Calculated properties

Calculations on CsLaGeSe₄ in P2₁ with r2SCAN+rVV10 yield an electron effective mass along the b axis of 0.42 m_0, an electron effective mass at 5° from the a axis of 1.4 m_0 and a me* (5° from c*) of 3.5 m_0. With r2SCAN+rVV10, we obtain for Sr₄N₂Te in Cmcm an electron effective mass along the b axis of 0.38 m_0, an electron effective mass me* along the a direction of 0.40 m_0 and a conduction-band effective mass along c of 0.43 m_0. Calculations on Cs2LaNpS4 in P-3m1 with r2SCAN+rVV10 yield an electron eff. mass (ab plane) of 0.50 m_0 and a conduction-band effective mass along c of 0.62 m_0. Calculations on NpHfSe4 in Imma with r2SCAN+rVV10 yield an electron effective mass along the b axis of 4.2 m_0, a conduction-band effective mass along c of 7.2 m_0 and an electron effective mass me* along the a direction of 15 m_0. Calculations on zirconyl fluoride in Pnna with r²SCAN yield an electron effective mass along the b axis of 0.84 m_0, a conduction-band effective mass along c of 5.8 m_0 and an electron effective mass me* along the a direction of 5.9 m_0. Calculations on KHoSiS₄ in P2₁ with r²SCAN yield an electron effective mass along the b axis of 0.87 m_0, an electron effective mass at 3° from the a axis of 1.1 m_0 and a me* (3° from c*) of 8.0 m_0. With r²SCAN, we obtain for NaMg(SO₄)F in C2/c an electron mass 23° off the c-axis of 0.51 m_0, an electron effective mass along the b axis of 0.51 m_0 and an electron eff. mass (23° off the (100) normal) of 0.55 m_0. Calculations on ordered CuBSe₀.₅S₁.₅ in C2 with r²SCAN yield an electron mass 3° off the c-axis of 0.37 m_0, an electron effective mass along the b axis of 0.38 m_0 and an electron eff. mass (3° off the (100) normal) of 0.73 m_0.